DFT results

Q: What does revTPSS give for Mg$_4$SiGeO$_8$ [F$\bar{4}$3m, No. 216]?
A: The m$_e$* is 0.34 mₑ.